Simulation summary

Within PBEsol+DMFT, Ru3Rh2Co2 [C2/m] is found to have an electronic specific heat coefficient Cel/T of 35.791 mJ/(mol K²).
tetragonal Cr2Pd9Te [#123] was studied in r²SCAN, where its ΔE_hull equals 37 meV atom⁻¹, its cohesive energy of the solid equals 4.01 eV atom⁻¹, its DOS at the Fermi level equals 1.17 per eV per atom, its band value of the electronic specific heat coefficient equals 33.1 mJ/(mol K²), its volumetric mass density equals 10.69 g/cc and its formation energy E_f calculated with spin–orbit coupling (SOC) equals -0.158 eV atom⁻¹.
tetragonal cadmium indium sulfide (CdIn2S4) [#82] was studied in PET-OMAD-S (machine-learned potential), where its lowest q = 0 optical phonon frequency ν_opt (minus sign if imaginary) equals 70.55 cm^-1, its αV/3 (300 K) equals 7.870 ppm/K, its Grüneisen parameter at 300 K equals 0.462, its heat capacity at constant pressure (300 K) equals 161.07 J/(mol K) and its entropy at 298.15 K equals 241.29 J/(mol K). In experiments on CdIn2S4 (Fd-3m), the heat capacity is 166.8 J/(mol K) (300 K). In experiments on CdIn2S4 (spinel, Fd-3m), the linear thermal expansion coefficient is 8.4 10⁻⁶/K (298 K) and the standard entropy is 242.1 J/(mol K) (298 K, heat capacity integration).
Within r2SCAN+rVV10, monoclinic NiVTe4 [#10] is found to have a ΔE_hull of 85 meV atom⁻¹, a cohesive energy of the solid of 3.62 eV atom⁻¹, a DOS at the Fermi level of 0.34 per eV per atom, a band value of the electronic specific heat coefficient of 4.80 mJ/(mol K²), a volumetric mass density of 6.95 g/cc and a formation energy E_f calculated with spin–orbit coupling (SOC) of -0.313 eV atom⁻¹.
IrCo3Si4 [R3] was studied in r²SCAN, where its lowest q = 0 optical phonon frequency ν_opt (minus sign if imaginary) equals 148.1 cm^-1, its αV/3 (300 K) equals 8.565 ppm/K, its α⊥c(300 K) equals 8.674 ppm/K, its αc at 300 K equals 8.348 ppm/K, its Grüneisen parameter at 300 K equals 2.038 and its heat capacity at constant pressure (300 K) equals 174.48 J/(mol K).
Within r2SCAN+U, monoclinic SrFeTeO6 [#5] is found to have a S_vib(50 K) of 13.5 J/(mol K), a S_vib(100 K) of 46.8 J/(mol K), a S_vib(200 K) of 116.1 J/(mol K), a S_vib(298 K) of 176.4 J/(mol K), a S_vib(600 K) of 309.6 J/(mol K) and a S_vib(1000 K) of 418.5 J/(mol K).
the orthorhombic Ru2Ni (001) surface [#63] (4.2 Å slab) was studied in PBEsol+DMFT, where its electronic specific heat coefficient Cel/T equals 15.141 mJ/(mol K²).
Within r²SCAN, Ba2SnO2Se2 [I4/mmm] is found to have a S_vib(50 K) of 28.7 J/(mol K), a S_vib(100 K) of 86.8 J/(mol K), a S_vib(200 K) of 179.2 J/(mol K), a S_vib(298 K) of 242.2 J/(mol K), a S_vib(600 K) of 359.8 J/(mol K) and a S_vib(1000 K) of 448.0 J/(mol K).
Within r²SCAN, triclinic RbAg2(CO3)2 [#2] is found to have a ΔE_hull of 50 meV atom⁻¹, a cohesive energy of the solid of 4.66 eV atom⁻¹, a DOS at the Fermi level of 0.21 per eV per atom, a band value of the electronic specific heat coefficient of 5.5 mJ/(mol K²) and a volumetric mass density of 4.07 g/cc.
Within PBEsol+DMFT, tetragonal MgCoGe [#129] (under biaxial strain of -0.75% in the (001) plane) is found to have an electronic specific heat coefficient Cel/T of 4.617 mJ/(mol K²).
Within r2SCAN+rVV10, BGeSiOx glass (B:Ge:Si = 68:16:16) (remark: a learned potential made the glass) is found to have a vibrational entropy at 300 K of 1.76 k_B per atom and a ZPE of 117 meV atom⁻¹.
orthorhombic Mg6Ag5Bi [#71] was studied in r²SCAN, where its ΔE_hull equals 67 meV atom⁻¹, its cohesive energy of the solid equals 2.40 eV atom⁻¹, its DOS at the Fermi level equals 0.28 per eV per atom, its band value of the electronic specific heat coefficient equals 7.9 mJ/(mol K²), its volumetric mass density equals 6.38 g/cc and its formation energy E_f calculated with spin–orbit coupling (SOC) equals -0.154 eV atom⁻¹.
CoO2 [Pa-3] was studied in r2SCAN, harmonic, at constant volume, where its constant-volume heat capacity at 298 K (r2SCAN, harmonic approximation) equals 49.2 J/(mol K).
Within PET-OMat, harmonic, on a structure that the potential relaxed and DFT didn't, monoclinic YNi2F7 [#4] is found to have an edge ratio ν_high/ν_low of the lowest-lying vibrational band gap predicted by an ML potential (1 for a gapless spectrum) of 1, a zero-point vibrational energy (ZPVE) from a machine-learning interatomic potential of 49.9 meV atom⁻¹ and a MLIP vibrational entropy S_vib at 298 K of 233 J/(mol K).
Within r²SCAN, orthorhombic Ti3NbMn4 [#47] is found to have a cohesive energy of the solid of 4.26 eV atom⁻¹, a DOS at the Fermi level of 0.70 per eV per atom, a band value of the electronic specific heat coefficient of 13.28 mJ/(mol K²) and a volumetric mass density of 6.90 g/cc.
hexagonal La2Tc2Cl [#194] was studied in r2SCAN+rVV10, where its ΔE_hull equals 0.0 meV atom⁻¹, its cohesive energy of the solid equals 5.47 eV atom⁻¹, its DOS at the Fermi level equals 0.43 per eV per atom, its band value of the electronic specific heat coefficient equals 5.05 mJ/(mol K²) and its volumetric mass density equals 6.70 g/cc.